LaTe3 [Cmcm]
functional: r2SCAN+D4
magnetic moment: 0.00 μB per formula unit